## crystalline W<sub>3</sub>TaN<sub>4</sub> gate electrode on a-Al<sub>2</sub>O<sub>3</sub>
r²SCAN with HSE06 band edges results
remark: a learned potential made the glass; doubtful
Schottky barrier height for holes: 3.157 eV

## FeNi gate electrode on a-SiO<sub>2</sub>
r²SCAN with HSE06 band edges results
remark: a learned potential made the glass; doubtful
Schottky barrier height for holes: 4.875 eV

## P42/mnm IrO2(100) on R3c BiAlO3(11-20)
r²SCAN+rVV10 with HSE06 band edges results
remark: this method failed a lab check: a barrier's change between two metals on one substrate
Schottky barrier height for holes: 2.43 eV

## Cu<sub>3</sub>Sn (001) on top of lead fluorobromide (001)
r²SCAN+rVV10 with HSE06 band edges results
remark: this method failed a lab check: a barrier's change between two metals on one substrate
Schottky barrier height for holes: 2.56 eV

## triniobium aluminide gate electrode on a-SiO<sub>2</sub>
r²SCAN with HSE06 band edges results
remark: a learned potential made the glass; doubtful
Schottky barrier height for holes: 5.35 eV

## FeMg on amorphous Al2O3
r²SCAN with HSE06 band edges results
remark: a learned potential made the glass; doubtful
Schottky barrier height for holes: 4.809 eV

## Pm-3m Ti3InN(100) on I4/mmm Bi2O2Te(103)
r²SCAN+rVV10 with HSE06 band edges results
remark: this method failed a lab check: a barrier's change between two metals on one substrate
Schottky barrier height for holes: 0.456 eV

## amorphous La0.7Be0.3O1.35 on 4H-SiC
r²SCAN with hybrid band edges results
remark: a learned potential made the glass
valence-edge offset (hole barrier): 1.776 eV

## crystalline Au<sub>3</sub>Ni gate electrode on a-Al<sub>2</sub>O<sub>3</sub>, with 4.5 interfacial O atoms per nm²
r²SCAN with HSE06 band edges results
remark: a learned potential made the glass; doubtful
Schottky barrier height for holes: 1.89 eV

## PdTi gate electrode on a-SiO<sub>2</sub>
r²SCAN with HSE06 band edges results
remark: a learned potential made the glass; doubtful
Schottky barrier height for holes: 5.019 eV

## largely disordered Al<sub>3</sub>Ru gate electrode on a-Al<sub>2</sub>O<sub>3</sub>, with 7 interfacial O atoms per nm²
r²SCAN with HSE06 band edges results
remark: a learned potential made the glass; doubtful
Schottky barrier height for holes: 4.804 eV

## NbZn gate electrode on a-ZrO<sub>2</sub>
r²SCAN with HSE06 band edges results
remark: a learned potential made the glass; doubtful
Schottky barrier height for holes: 4.021 eV

## RhTa gate electrode on a-Al<sub>2</sub>O<sub>3</sub>
r²SCAN with HSE06 band edges results
remark: a learned potential made the glass; doubtful
Schottky barrier height for holes: 4.36 eV

## largely disordered BeNb gate electrode on a-HfSiO<sub>4</sub>, with 2 interfacial O atoms per nm²
r²SCAN with HSE06 band edges results
remark: a learned potential made the glass; doubtful
Schottky barrier height for holes: 4.813 eV

## AlTa on amorphous Al2O3
r²SCAN with HSE06 band edges results
remark: a learned potential made the glass; doubtful
Schottky barrier height for holes: 4.594 eV

## Ag3In on amorphous HfSiO4
r²SCAN with HSE06 band edges results
remark: a learned potential made the glass; doubtful
Schottky barrier height for holes: 4.606 eV